{"formula": "Cu5InAl4", "sg": "P4/mmm", "xc": "HSE", "conventional cell volume [Å³]": 142.8, "number of formula units Z": 1}
{"formula": "WRu6Al5", "sg": "Cmmm, No. 65", "xc": "HSE", "unit cell volume [Å³]": 321.3, "number of formula units Z": 2}
{"formula": "LiCdInSe3", "sg": "Cm, No. 8", "xc": "MACE-MPA-0 (machine-learned potential)", "unit-cell volume (Z = 2) [Å³]": 335.4}
{"formula": "KIr2Ge2", "sg": "I4/mmm, No. 139", "xc": "r²SCAN", "unit-cell volume [Å³]": 197.7, "number of atoms in the cell": 10, "volume per atom [Å³]": 19.77}
{"formula": "CdSiGeO5", "sg": "C2/c, No. 15", "xc": "MACE-MPA-0 (machine-learned potential)", "unit-cell volume [Å³]": 352.7, "number of formula units Z": 4}
{"formula": "CaNiF6", "sg": "R-3, No. 148", "xc": "r2SCAN+U", "unit cell volume (hexagonal axes, 24 atoms) [Å³]": 263.8, "volume per atom [Å³]": 10.99}
{"formula": "tetragonal strontium molybdate", "xc": "r2SCAN+D3(BJ)-ATM", "unit cell volume (Z = 4) [Å³]": 347.5}
{"formula": "Na2O2 (sodium peroxide)", "sg": "P-62m, No. 189", "xc": "optB88-vdW", "unit-cell volume [Å³]": 148.6, "number of formula units Z": 3}
{"formula": "B6P (boron subphosphide)", "sg": "R-3m, No. 166", "xc": "vdW-DF-cx", "unit cell volume (hexagonal axes, Z = 6) [Å³]": 368.3, "volume per atom [Å³]": 8.770}
{"formula": "CSi2O6", "sg": "C2, No. 5", "xc": "GGA-PBEsol", "unit cell volume (18 atoms) [Å³]": 185.0}
{"formula": "Mn3O4 (manganese(II,III) oxide)", "sg": "I41/amd, No. 141", "xc": "HSEsol", "unit cell volume (Z = 4) [Å³]": 304.9}
{"formula": "HfBeBi", "sg": "P4/nmm, No. 129", "xc": "r2SCAN+rVV10", "unit cell volume (Z = 2) [Å³]": 127.3}
{"formula": "Cd2SnMgO4", "sg": "P4mm, No. 99", "xc": "PET-MAD-S 1.6 (machine-learned potential)", "volume of the unit cell [Å³]": 117.4, "number of atoms in the cell": 8}
{"formula": "Y2Sc3Ni3", "sg": "Cmcm, No. 63", "xc": "r²SCAN", "conventional cell volume (Z = 4) [Å³]": 652.8, "volume per atom [Å³]": 20.40}
{"formula": "TiCuAu2", "sg": "Pmmn, No. 59", "xc": "r²SCAN", "conventional cell volume [Å³]": 124.3, "number of formula units Z": 2, "volume per atom [Å³]": 15.54}
{"formula": "HfAu3", "sg": "R-3m, No. 166", "xc": "MACE-MPA-0 (machine-learned potential)", "unit-cell volume (hexagonal axes, 12 atoms) [Å³]": 224.0}